Calculated properties

| crystal | space group | theory | remark | result |
|---|---|---|---|---|
| Fe13Si3 | Pm-3m | r2SCAN | - | cell volume V 181.0 Å³; number of formula units Z 1; volume per atom 11.31 Å³ |
| magnesium hexafluorosilicate (MgSiF6) | P21/c | r2SCAN | - | unit cell volume (Z = 2) 181.9 Å³; volume per atom 11.37 Å³ |
| Cu8Ga7O16Ta | P1 | r2SCAN | - | cell volume V 372.5 Å³; number of atoms in the cell 32; volume per atom 11.64 Å³ |
| LiNaNb2O6 | R3 | PBEsol | - | volume of the unit cell (hexagonal axes) 341.3 Å³; number of formula units Z 3; volume per atom 11.38 Å³ |
| As2GaIn2Sb | P-3m1 | MACE-MPA-0 (machine-learned potential) | - | unit cell volume (Z = 1) 142.2 Å³; volume per atom 23.70 Å³ |
| α-SnO | P4/nmm | rev-vdW-DF2 | - | cell volume 71.65 Å³; number of atoms in the cell 4 |
| LaMg2Pt3 | P6/mmm | r2SCAN | - | unit cell volume (Z = 1) 114.7 Å³ |
| B4PbSiV10 | I422 | PET-OMAD-S (machine-learned potential) | - | unit cell volume (Z = 2) 373.7 Å³ |
| perovskite neodymium gallate | - | optB88-vdW | - | volume of the unit cell (Z = 4) 237.4 Å³; volume per atom 11.87 Å³ |
| Al4C6V3 | R-3m | SevenNet-l3i5 (machine-learned potential) | - | unit cell volume (hexagonal axes) 396.2 Å³; number of formula units Z 3 |
| CaAuP | Amm2 | r2SCAN | - | volume of the conventional unit cell 126.0 Å³; number of atoms in the cell 6; volume per atom 21.01 Å³ |
| BaMgSbF | P4/nmm | r²SCAN+rVV10 | - | unit cell volume (8 atoms) 205.0 Å³ |
| thortveitite-type scandium pyrogermanate | - | MACE-MPA-0 (machine-learned potential) | - | volume of the unit cell 282.8 Å³; number of formula units Z 2 |
| Mn3SnN | Cmcm | HSE06 | doubtful: it relaxed to a cell whose proportions differ from the given one's by over 8% | volume of the conventional unit cell (20 atoms) 326.1 Å³; volume per atom 16.31 Å³ |
| Sn3Ti5 | P63/mcm | PET-OMat-S (machine-learned potential) | - | unit cell volume 307.7 Å³; number of atoms in the cell 16 |
| HZO (HfZrO4) | I41/a | SevenNet-0+D3(BJ) (machine-learned potential) | - | volume of the conventional unit cell (24 atoms) 270.2 Å³; volume per atom 11.26 Å³ |
| Y2Ir4InGe3 | P-4m2 | PBEsol | - | unit cell volume (Z = 1) 181.6 Å³ |
| C16H16N2 | Cc | r²SCAN+rVV10 | - | unit-cell volume (Z = 4) 1204 Å³ |
| InPS3 | Immm | LDA | doubtful: it relaxed to a cell whose proportions differ from the given one's by over 8% | volume of the conventional unit cell 424.4 Å³; number of atoms in the cell 20 |
| CuNb2Se12Tl3 | P21/c | r²SCAN-L | - | cell volume V 2008 Å³; number of atoms in the cell 72 |
| Pt2Rh | P-3m1 | SevenNet-l3i5 (machine-learned potential) | - | unit cell volume (Z = 1) 46.17 Å³; volume per atom 15.39 Å³ |
| W2S3Te | R3m | PET-MAD-S 1.6+D3(BJ) (machine-learned potential) | - | unit cell volume (hexagonal axes, 18 atoms) 349.5 Å³; volume per atom 19.42 Å³ |
| MgNiO7P2 | P21/c | r²SCAN+U | - | cell volume V 476.1 Å³; number of atoms in the cell 44; volume per atom 10.82 Å³ |
| AgCo3Mo2 | P-6m2 | HSE12 | doubtful | unit cell volume 88.42 Å³; number of atoms in the cell 6; volume per atom 14.74 Å³ |